Computed values

Crystal, Space group, System, Theory, Remark, Result
Bi2AlS4I, C2/m, -, r²SCAN+rVV10 shifted to the HSE06 gap, -, refractive index at 589 nm (at 21° from c) 3.06; refractive index at 589 nm (along b) 3.41; refractive index at 589 nm (at 47° from a) 3.48
TlCsO2, "R-3m, #166", -, PBEsol, -, elastic constant C33 135.4 GPa; elastic constant C44 24.49 GPa; Poisson's ratio (Hill average) 0.352; longitudinal speed of sound in a polycrystal 3.649 km/s; transverse speed of sound in a polycrystal 1.744 km/s; elastic Debye temperature 222.8 K
Ba8In2Sn, C2/m, -, r2SCAN, -, bulk modulus 15 GPa
Ti2Bi2Sr2OF2, "I4/mmm, #139", -, r2SCAN, -, net moment 0.0 μB/atom
hexagonal La2O3, P-3m1, Ge on La's site next to Zr on La's site, HSE06, the host may rearrange around Ge_La–Zr_La(+3), binding energy (positive if they attract) (Ge_La(+1) + Zr_La(+1) + h⁺ → Ge_La–Zr_La(+3)) 0.42 eV
ordered Ba0.75Sr0.25Te, "Cmmm, #65", T/K = 300, r²SCAN+rVV10, -, median free path (heat carriers) 32 nm; median speed (heat carriers) 1.6 km/s; median lifetime (heat carriers) 17 ps
MgMoO4 (magnesium molybdate), "C2/c, #15", -, rVV10, -, bulk modulus 59 GPa
CuIrNi2Sc4, "R-3m, #166", -, r2SCAN, -, elastic constant (C11) 199 GPa; elastic constant (C12) 86.4 GPa; elastic constant (C13) 83.2 GPa; elastic constant (C33) 197 GPa; elastic constant (C44) 55.3 GPa; elastic constant (C14) -1.7 GPa
W71Zr29 amorphous alloy, -, -, r2SCAN, a learned potential made the glass; some cells are partly ordered; this method failed its lab check, total thermal conductivity (100 K) 2.12 W/(m K); total thermal conductivity (150 K) 3.01 W/(m K); total thermal conductivity (200 K) 3.87 W/(m K); total thermal conductivity (250 K) 4.73 W/(m K); total thermal conductivity (400 K) 7.31 W/(m K); total thermal conductivity (500 K) 9.05 W/(m K)
CoZr on amorphous HfO2, -, -, r2SCAN, a learned potential made the glass; this method failed a lab check: effective work function on HfO₂, effective work function 3.449 eV
MoTa8, "I4/mmm, #139", -, r2SCAN, -, states at Fermi level with spin-orbit coupling 1.14 per eV per atom
BiSmO2Br2, "P4mm, #99", -, r²SCAN+rVV10, -, nearest neighbours (Bi–O) 2.31 Å; nearest neighbours (Sm–O) 2.31 Å; nearest neighbours (Sm–Br) 3.15 Å; nearest neighbours (Bi–Br) 3.22 Å